DFT results

## TlNpVCl6 (space group P-31c)
r2SCAN+U+rVV10 results
total magnetic moment per formula unit: 0.00 μB

## CdNa4P2 (space group C2, No. 5)
r2SCAN+rVV10 results
total magnetic moment per formula unit: 0.00 μB

## GaHg5Mn2 (space group Pbam, No. 55)
DFT (PBEsol) results
remark: not the ground state
total magnetic moment: 0.00 μB/formula unit

## RhNiSrGe2 (space group I-4m2, No. 119)
r2SCAN meta-GGA results
net moment per formula unit: 0.00 μB

## Cs2CuCl4 (space group Pnma)
r2SCAN meta-GGA results
remark: the magnetic order is undecided
net moment per formula unit: 0.00 μB

## Mg3CaCs4F12 (space group R-3m, No. 166)
r2SCAN meta-GGA results
magnetic moment: 0.00 μB/formula unit

## Sn3Ga4O12 (space group C2/m, No. 12)
HSE06 hybrid DFT results
net magnetic moment: 0.00 μB/formula unit

## potassium fluoroselenite (space group Pnma, No. 62)
r2SCAN meta-GGA results
magnetic moment per formula unit: 0.00 μB

## Ga8In3GdF36 (space group P-3m1, No. 164)
PBE0 results
remark: the magnetic order is undecided
magnetic moment: 7.00 μB/formula unit

## AlMg2CuSe4 (space group Pmn21, No. 31)
r2SCAN meta-GGA results
magnetic moment: 0.00 μB per formula unit

## Cu4BaAs2 (space group R-3m, No. 166)
r2SCAN meta-GGA results
net moment per formula unit: 0.00 μB

## LuGdO3 (space group P3m1)
DFT (PBEsol) results
remark: another spin order may be lower
total magnetic moment per formula unit: 7.0 μB

## Re2Sr5O12 (space group R-3, No. 148)
r2SCAN meta-GGA results
magnetic moment: 0.00 μB per formula unit

## Sn3Nb8C6 (space group P-6m2, No. 187)
r2SCAN+rVV10 results
total spin moment: 0.00 μB per formula unit

## Fe4CoSb4 (space group I4/m)
r2SCAN meta-GGA results
total magnetic moment per formula unit: 11.04 μB

## InPtTm (space group P-62m, No. 189)
r2SCAN meta-GGA results
remark: 4f moments left out
net magnetic moment: 0.00 μB/formula unit

## Ni2InAlO5 (space group P-6m2)
r2SCAN+U results
M_tot: 0.00 μB per formula unit

## CoFe4 (space group Fmmm)
DFT (PBEsol) results
magnetic moment: 10.97 μB/formula unit

## Zn2Co2La (space group I4/mmm, No. 139)
DFT (PBE) results
total magnetization per formula unit: 0.00 μ_B

## NaMnSe2O8 (space group C2/m, No. 12)
r2SCAN meta-GGA results
magnetic moment: 0.00 μB per formula unit

## diboron trioxide-II
r2SCAN+rVV10 results
total magnetic moment: 0.00 μB/formula unit

## Cu5K4O10 (space group Fmmm, No. 69)
r2SCAN meta-GGA results
net moment: 1.00 μB/formula unit

## RbBr2F (space group P4/mmm, No. 123)
r2SCAN+rVV10 results
magnetic moment: 0.00 μB/formula unit

## zirconium tungstate (space group C2/m, No. 12)
optB86b-vdW results
total magnetic moment: 0.00 μB/formula unit

## V3CP (space group Pnma, No. 62)
r2SCAN meta-GGA results
total spin moment: 0.00 μB/formula unit

## BiCdAg2 (space group Pmm2, No. 25)
r2SCAN+rVV10 results
total magnetic moment per formula unit: 0.00 μB

## ThB2C (space group R-3m, No. 166)
r2SCAN+rVV10 results
magnetic moment per formula unit: 0.00 μB

## La3Ti4O12 (space group R32)
r2SCAN meta-GGA results
remark: the magnetic order is undecided
total spin moment per formula unit: 0.00 μB

## In2Pt9W (space group P4/mmm, No. 123)
r2SCAN meta-GGA results
total spin moment per formula unit: 0.00 μB

## Na3Li3NiO4 (space group P63mc)
PBE+U results
remark: another spin order may be lower
total magnetization per formula unit: 2.00 μ_B

## V2MoS5Te (space group P3m1)
r2SCAN+rVV10 results
remark: another spin order may be lower
magnetic moment: 1.88 μB/formula unit

## CsRbSc6Hf4N12 (space group P2/m)
DFT (PBEsol) results
total magnetization per formula unit: 0.00 μ_B